Computed values

Task: estimate the DFT (r2SCAN) result for interstitial lithium at the interface of GaAs grown on (110)-oriented germanium (at a coverage of 1.46 × 10¹⁴ atoms cm⁻²).
Answer: E(interstitial in Ge interior) − E(main interface site) 0.02 eV, E(interstitial at interface) − E(main interface site) 0.00 eV and energy of the interstitial configuration in the interior of the GaAs layer, measured from the primary interface site 0.08 eV

Task: estimate the r2SCAN+rVV10 result for RbBSe3 (P21/c).
Answer: electric field gradient Vzz at Rb 2.72 ×10²¹ V/m², ηQ(Rb) 0.65, magnitude of e²qQ/h at the Rb site 8.78 MHz, highest ν_NQR(Rb) 4.69 MHz, electric field gradient Vzz at B -0.32 ×10²¹ V/m² and ηQ(B) 0.16

Task: estimate the r2SCAN+rVV10 result for AlInP2(112) [zincblende (110)] on NaScO2(0001).
Answer: work of separation 0.40 J/m², closest atomic contact across the interface 2.77 Å and interface dipole barrier 1.90 eV

Q: What does DFT (r2SCAN) give for ScTiW2C3 (Cm)?
A: The shear modulus G is 137 GPa, the Young modulus is 337 GPa, the Poisson's ratio ν is 0.23, the volumetric mass density is 9.81 g/cm3, the B is 196 GPa and the elastic anisotropy index Aᵁ is 0.67.

Task: estimate the r2SCAN+rVV10 result for Ba2YS3 (C2/m) (at 600 K).
Answer: third-order anharmonic force in classically sampled thermal configurations as a percent of the harmonic force 25, four-phonon percentage of the total scattering rate of heat-carrying phonons 12 and percentage contribution of tunneling to thermal conductivity 5

Q: What does hybrid DFT (HSE06) give for lanthanum orthotantalate (C2/c)?
A: The calculated direct band gap is 5.87 eV, the calculated Eg^SOC is 5.69 eV and the calculated minimum direct band gap with spin-orbit coupling is 5.87 eV.

Q: What does DFT (r2SCAN) give for Y2Cu2Al (P4/mbm)?
A: The formation energy from the elements is -0.35 eV atom⁻¹.

Q: What does DFT (r2SCAN) give for a neutral O vacancy in BaNb(PO4)2 (C2/m) (site 4i at 0.31 0 0.89, O-rich)?
A: The unrelaxed formation energy E_f is 4.92 eV and the net magnetic moment change Δμ is 0.0 μ_B.